DFT results

With r2SCAN, we obtain for orthorhombic LaMgB3O7 in Cmme (T = 600 K) a frequency below which heat is carried in 100 nm grains (50%) of 218 cm-1 and a frequency below which heat is carried in 100 nm grains (90%) of 698 cm-1. With r2SCAN+rVV10, we obtain for rhombohedral ordered Bi2Te1.5Se1.5 in R3m (T = 300 K) a frequency below which heat is carried in 100 nm grains (50%) of 28 cm-1 and a frequency below which heat is carried in 100 nm grains (90%) of 104 cm-1. With r2SCAN+rVV10, we obtain for monoclinic SiTeS in P21/c (T = 300 K) a frequency below which heat is carried in 100 nm grains (50%) of 36 cm-1 and a frequency below which heat is carried in 100 nm grains (90%) of 352 cm-1. With r2SCAN+U, we obtain for rhombohedral MgNiF6 in R-3 (T = 300 K) a frequency below which heat is carried in 100 nm grains (50%) of 84 cm-1 and a frequency below which heat is carried in 100 nm grains (90%) of 272 cm-1. Calculations on rhombohedral LiTaTeO6 in R3 (T = 600 K) with r2SCAN yield a frequency below which heat is carried in 100 nm grains (50%) of 96 cm-1 and a frequency below which heat is carried in 100 nm grains (90%) of 223 cm-1. With r2SCAN+U, we obtain for orthorhombic MgMn2V2O8 in Amm2 (T = 300 K) a frequency below which heat is carried in 100 nm grains (50%) of 86 cm-1 and a frequency below which heat is carried in 100 nm grains (90%) of 246 cm-1. With r2SCAN+rVV10, we obtain for triclinic MgAl2Te3Se in P1 (T = 600 K) a frequency below which heat is carried in 100 nm grains (50%) of 41 cm-1 and a frequency below which heat is carried in 100 nm grains (90%) of 89 cm-1. With r2SCAN+U, we obtain for trigonal CoSbAsO6 in P-31c (T = 600 K) a frequency below which heat is carried in 100 nm grains (50%) of 99 cm-1 and a frequency below which heat is carried in 100 nm grains (90%) of 320 cm-1. Calculations on gillespite-type CaCrSi4O10 (T = 300 K) with r2SCAN+U yield a frequency below which heat is carried in 100 nm grains (50%) of 121 cm-1. With r2SCAN, we obtain for YMnS3 in Pnma (at 300 K) a frequency below which heat is carried in 100 nm grains (50%) of 64 cm-1 and a frequency below which heat is carried in 100 nm grains (90%) of 227 cm-1. Calculations on YP5O14 in C2/c (at 300 K) with r2SCAN yield a frequency below which heat is carried in 100 nm grains (50%) of 50 cm-1 and a frequency below which heat is carried in 100 nm grains (90%) of 249 cm-1. Calculations on rhombohedral IrF3 in R-3c (T = 600 K) with r2SCAN yield a frequency below which heat is carried in 100 nm grains (50%) of 77 cm-1 and a frequency below which heat is carried in 100 nm grains (90%) of 148 cm-1. Calculations on AgPdInO4 in Imma (at 300 K) with r2SCAN yield a frequency below which heat is carried in 100 nm grains (50%) of 110 cm-1 and a frequency below which heat is carried in 100 nm grains (90%) of 312 cm-1. With r2SCAN+rVV10, we obtain for orthorhombic Ba2InGaSe5 in Cmc21 (T = 300 K) a frequency below which heat is carried in 100 nm grains (50%) of 47 cm-1 and a frequency below which heat is carried in 100 nm grains (90%) of 125 cm-1. With r2SCAN, we obtain for monoclinic BaCaCuO3 in C2/m (T = 600 K) a frequency below which heat is carried in 100 nm grains (50%) of 74 cm-1 and a frequency below which heat is carried in 100 nm grains (90%) of 320 cm-1. With r2SCAN+U, we obtain for triclinic FeGe(BO3)2 in P-1 (T = 300 K) a frequency below which heat is carried in 100 nm grains (50%) of 130 cm-1 and a frequency below which heat is carried in 100 nm grains (90%) of 311 cm-1.